Computed values

According to r2SCAN+rVV10, C9H3Co2FO6 (C2/c, monoclinic) has an electrons per atom (filled shells, O 2p) of 4.7, a band centre from the valence band top (filled shells, O 2p) of -4.82 eV, an electrons per atom (filled shells, F 2p) of 5.7 and a band centre from the valence band top (filled shells, F 2p) of -5.62 eV. At the r2SCAN meta-GGA level, Sr3Zn4Ga4 (Immm) shows an electrons per atom (filled shells, Zn 3d) of 10, a band centre from the Fermi level (filled shells, Zn 3d) of -7.38 eV, an electrons per atom (filled shells, Ga 4s) of 1.6, a band centre from the Fermi level (filled shells, Ga 4s) of -6.18 eV, an electrons per atom (filled shells, Ga 4p) of 3.2 and a band centre from the Fermi level (filled shells, Ga 4p) of -1.96 eV. According to r2SCAN meta-GGA, FeAsSe (P21/c) has an electrons per atom (filled shells, Fe 3d) of 7.0, a band centre from the valence band top (filled shells, Fe 3d) of -1.40 eV, an electrons per atom (filled shells, As 4s) of 1.7, a band centre from the valence band top (filled shells, As 4s) of -10.64 eV, an electrons per atom (filled shells, As 4p) of 3.4 and a band centre from the valence band top (filled shells, As 4p) of -3.27 eV. At the r2SCAN meta-GGA level, Mo3NbTi2 (Cmmm, orthorhombic) shows an electrons per atom (filled shells, Ti 3d) of 2.8, a band centre from the Fermi level (filled shells, Ti 3d) of -1.39 eV, an electrons per atom (filled shells, Nb 4d) of 4.3, a band centre from the Fermi level (filled shells, Nb 4d) of -2.10 eV, an electrons per atom (filled shells, Mo 4d) of 5.4 and a band centre from the Fermi level (filled shells, Mo 4d) of -1.78 eV.